First-principles data

DFT (PBE) run on Pt-Al-Cu compound PtAlCu₂ [I4̄m2, No. 119] finished: volume of the conventional unit cell (Z = 2) = 107.1 Å³, volume per atom = 13.39 Å³
SOGGA run on rutile vanadium dioxide [P4₂/mnm, No. 136] finished: volume of the conventional unit cell (6 atoms) = 57.55 Å³
r2SCAN+SOC run on Mo2Al [Fmmm] finished: volume of the conventional unit cell (Z = 4) = 184.5 Å³
MACE-MPA-0 (machine-learned potential) run on Ir-Al compound IrAl₂ [Fm3̄m, No. 225] finished: volume of the conventional unit cell = 204.2 Å³, number of formula units Z = 4
r2SCAN meta-GGA run on Ti₄Pb₂C₂O [P3̄m1, No. 164] finished: volume of the conventional unit cell (9 atoms) = 136.7 Å³
r2SCAN meta-GGA run on AgInSnSe4 [I-4] finished: volume of the conventional unit cell = 401.5 Å³, number of atoms in the cell = 14, volume per atom = 28.68 Å³
HSE06+D3 run on lithium tin nitride LiSnN [P6₃mc, No. 186] finished: volume of the conventional unit cell (6 atoms) = 84.18 Å³, volume per atom = 14.03 Å³
DFT (PBEsol) run on Cu4Al [P21/m] finished: volume of the conventional unit cell (Z = 2) = 118.1 Å³
DFT (PBEsol) run on VCu2Pd [I4/mmm] finished: volume of the conventional unit cell (Z = 4) = 200.5 Å³, volume per atom = 12.53 Å³
PET-OMat-S+D3(BJ) (machine-learned potential) run on CdCl2-type nickel(II) chloride finished: volume of the conventional unit cell (hexagonal axes) = 174.3 Å³, number of formula units Z = 3
DFT (PBEsol) run on lithium tantalate [R3̄c, No. 167] finished: volume of the conventional unit cell (hexagonal axes, 30 atoms) = 319.0 Å³
rev-vdW-DF2 run on cesium niobium oxide Cs₄NbO₄ [I4̄, No. 82] finished: volume of the conventional unit cell (Z = 2) = 601.6 Å³
DFT (PBE) run on EuIr2B2 [Fddd] finished: volume of the conventional unit cell = 607.2 Å³, number of formula units Z = 8
r2SCAN meta-GGA run on tetragonal gadolinium dicarbide (remark: not the ground state) finished: volume of the conventional unit cell = 86.81 Å³, number of atoms in the cell = 6
r2SCAN meta-GGA run on AgCdGaTeSe₂ [C222₁, No. 20] finished: volume of the conventional unit cell (24 atoms) = 672.7 Å³, volume per atom = 28.03 Å³
DFT (PBEsol) run on NbTaCSi [R3m, No. 160] finished: volume of the conventional unit cell (hexagonal axes) = 166.4 Å³, number of formula units Z = 3
HSE06 hybrid DFT run on CdSiF₆ [Fm3̄m, No. 225] finished: volume of the conventional unit cell = 483.0 Å³, number of atoms in the cell = 32
r2SCAN meta-GGA run on Pd5AgP [P4/mmm] finished: volume of the conventional unit cell (7 atoms) = 106.9 Å³
DFT (PBEsol) run on barium zirconium titanium oxide Ba₂ZrTiO₆ [P4mm, No. 99] finished: volume of the conventional unit cell = 136.9 Å³, number of atoms in the cell = 10
r2SCAN+rVV10 run on Na-Mo-In compound NaMo₈In [P4/nmm, No. 129] finished: volume of the conventional unit cell = 349.2 Å³, number of formula units Z = 2
DFT-LDA run on Mg4SSeTe2 [Amm2] finished: volume of the conventional unit cell (32 atoms) = 906.3 Å³
HSE06 hybrid DFT run on BaSnSbH [R3m, No. 160] finished: volume of the conventional unit cell (hexagonal axes, 12 atoms) = 337.2 Å³
WC run on BaPdGaSi2 [I4mm] finished: volume of the conventional unit cell = 203.3 Å³, number of atoms in the cell = 10
PW91 run on Mo-Co-Al compound Mo₂CoAl [F4̄3m, No. 216] finished: volume of the conventional unit cell (16 atoms) = 227.2 Å³